Computed values

Task: estimate the HSE06 result for an iron-on-aluminum substitution in Al–N glass (50 at.% Al and 50 at.% N) (mean over sites) (remark: this method missed its lab check in oxides; a learned potential made the glass; only 3 of 6 sites gave a value).
Answer: vertical level above valence band (charge 0 to +1) 0.18 eV and vertical level below conduction band (charge 0 to +1) 3.35 eV

Task: estimate the r2SCAN+rVV10 result for AuSn₅Sb₄ (I4/mmm, no. 139) (remark: metallic, and in good metals electrons carry most of the heat).
Answer: bulk over shear modulus 2.60, longitudinal sound speed 3.50 km/s, transverse sound speed 1.77 km/s, mean sound speed 1.98 km/s, Debye temperature 196 K and minimum lattice thermal conductivity 0.43 W/(m K)

Q: What does SevenNet-0 (machine-learned potential) give for In₂GaAlO₆ (Cm, no. 8) (+1% biaxial strain in the (010) plane, other dimensions held)?
A: The energy relative to the unstrained cell is 2.145 meV/atom and the mean in-plane stress, positive in tension is 2.729 GPa.

Task: estimate the r2SCAN shifted to the HSE06 gap result for Cs₂K₂IrO₆ (C2/m, no. 12).
Answer: calculated onset above band gap 0.02 eV, onset of direct absorption at 10 per μm 1.45 eV, direct absorption at 589 nm 0.70 per μm and efficiency of an ideal solar cell 0.5 μm thick by direct absorption 25.9 %

Q: What does r2SCAN give for CoGe₃ (Cmce, no. 64)?
A: The calculated band gap is 0.0 eV.

Task: estimate the r2SCAN+D3(BJ)-ATM result for Ba₄P₂S (Cmce, no. 64).
Answer: calculated band gap 1.1 eV

Task: estimate the PET-OMat-S (machine-learned potential) result for Ti₇Ni (Im3̄m, no. 229).
Answer: lowest optical phonon at the zone centre (negative if imaginary) -144.8 cm⁻¹

Task: estimate the r2SCAN result for dimagnesium plumbide (Mg₂Pb) (Fm3̄m, no. 225).
Answer: highest polar longitudinal frequency 205 cm-1

Q: What does r2SCAN give for Ga₅Sn (Cmmm, no. 65)?
A: The field gradient Vzz (Sn) is 2.87 ×10²¹ V/m² and the field gradient's asymmetry (Sn) is 0.64.

Task: estimate the r2SCAN+U result for In2MoSbO8 (Cmmm).
Answer: hole mass (along c) 1.1 m_e, hole mass (along a) 1.6 m_e and hole mass (along b) 4.7 m_e

Q: What does r2SCAN give for Hf4NiN2 (Cmcm)?
A: The interband ε2 (0.5 eV) is 47, the interband ε2 (0.75 eV) is 43, the interband ε2 (1 eV) is 25, the interband ε2 (1.25 eV) is 18, the interband ε2 (1.5 eV) is 17 and the interband ε2 (2 eV) is 12.

Q: What does r2SCAN+rVV10 with HSE06 band edges give for a phosphorus-on-selenium substitution in γ-gallium(II) selenide (site 3a at 0 0 0.48, in the growth that favours it most)?
A: The formation energy with Fermi level in mid gap is 0.60 eV.